DFT (r2SCAN) predicts that PbTa2O6 [Pm, monoclinic] has a formation enthalpy of -2.7 eV per atom. DFT (r2SCAN) predicts that Cs2Cu2HfS4 [C2/m, monoclinic] has a formation enthalpy of -1.3 eV per atom. DFT (r2SCAN) predicts that Cd4Hg2STe5 [P3m1, trigonal] has a formation enthalpy of -0.4 eV per atom. r2SCAN+U+rVV10 predicts that CoSbO3 [Pbcm] has a formation enthalpy of -1.5 eV per atom. hybrid DFT (HSE06) predicts that Cu2HgGeSTe2Se [Cm, monoclinic] has a formation enthalpy of -0.3 eV per atom. r2SCAN+rVV10 gives AgSbTe [C2/c, monoclinic] a formation enthalpy of 0.0 eV per atom. rMS-RPBEl gives ordered Hf0.5Ti0.5VSi2 [Pmmm, orthorhombic] (remark: doubtful: it includes the strain energy of another functional's geometry) a formation enthalpy of -0.4 eV per atom. DFT (r2SCAN) predicts that Cr2Pt2AgAu3 [Fmmm, orthorhombic] has a formation enthalpy of -0.1 eV per atom.